DFT results

With r2SCAN, we obtain for the (211) surface of HfZrO4 (I41md) (ending in O over Hf, O, O and Hf and, on the other side, ending in O over Zr, O, O and Zr) an averaged surface energy E_surf of 1.64 J/m^2, an unoccupied surface-state position below the conduction band edge of 0.21 eV and a directionally averaged mean tensile surface stress f of -0.4 N/m. With r2SCAN, we obtain for the (100) AlPd3La2Si4 surface (P-4m2, no. 115) (LaPd2Si2-terminated, with LaPdAlSi2 beneath and, on the other side, LaPdAlSi2-terminated, with LaPd2Si2 beneath) an averaged surface energy E_surf of 1.28 J/m^2 and a directionally averaged mean tensile surface stress f of 2.4 N/m. With r2SCAN+rVV10, we obtain for the (110) Sn4MnTe5 surface (I4, no. 79) (Te-terminated, with Sn beneath and, on the other side, Sn-terminated, with Te beneath) an averaged surface energy E_surf of 0.38 J/m^2 and a directionally averaged mean tensile surface stress f of -0.1 N/m. Calculations on the (100) Sn3InIr2Ba2 surface (Cm, no. 8) (Ba-terminated, with InSn beneath and, on the other side, Ba-terminated, with 2 Sn beneath) with r2SCAN yield an averaged surface energy E_surf of 0.58 J/m^2 and a directionally averaged mean tensile surface stress f of 0.3 N/m. Calculations on the (011) Mg3Y2La3 surface (Immm, no. 71) (Mg-terminated, with La and Y beneath and, on the other side, La-terminated, with Y beneath) with r2SCAN yield an averaged surface energy E_surf of 0.90 J/m^2 and a directionally averaged mean tensile surface stress f of 0.6 N/m. Calculations on the (111) surface of B2SeS2 (I41md) (ending in half a plane of Se over S and, on the other side, ending in half a plane of Se over B) with r2SCAN yield an averaged surface energy E_surf of 0.55 J/m^2 and a directionally averaged mean tensile surface stress f of 0.1 N/m. Calculations on the (001) Mn3Sr2As2O2 surface (I4/mmm, no. 139) (As-terminated, with 2 Mn beneath and, on the other side, Sr-terminated, with MnO2 beneath) with r2SCAN yield an averaged surface energy E_surf of 1.29 J/m^2 and a directionally averaged mean tensile surface stress f of 0.5 N/m. Calculations on the (101) GaRh2BaGe surface (I4mm, no. 107) (Ge-terminated, with Rh beneath and, on the other side, Ga-terminated, with Rh beneath) with r2SCAN yield an averaged surface energy E_surf of 1.24 J/m^2 and a directionally averaged mean tensile surface stress f of 0.2 N/m. With r2SCAN+rVV10, we obtain for the (110) AlAgTeSe surface (Cc, no. 9) (Se-terminated, with Al beneath and, on the other side, Ag-terminated, with Te and Ag beneath) an averaged surface energy E_surf of 0.48 J/m^2 and a directionally averaged mean tensile surface stress f of 0.1 N/m. With r2SCAN, we obtain for the (111) Heusler TiCo2Si surface (Ti-terminated, with Co beneath and, on the other side, Co-terminated, with Si beneath) an averaged surface energy E_surf of 2.75 J/m^2 and a directionally averaged mean tensile surface stress f of 4.0 N/m. With r2SCAN, we obtain for the (01-12) ZnGeAsP surface (R3m, no. 160) (AsP-terminated, with Ge beneath and, on the other side, Zn-terminated, with Ge beneath) an averaged surface energy E_surf of 0.85 J/m^2 and a directionally averaged mean tensile surface stress f of 0.5 N/m. Calculations on the (001) Ge7Si25 surface (P1, no. 1) (Ge2Si2-terminated, with 4 Si beneath and, on the other side, GeSi3-terminated, with Ge2Si2, GeSi3 and GeSi3 beneath) with r2SCAN yield an averaged surface energy E_surf of 1.33 J/m^2, an unoccupied surface-state position below the conduction band edge of 0.78 eV and a directionally averaged mean tensile surface stress f of 1.2 N/m.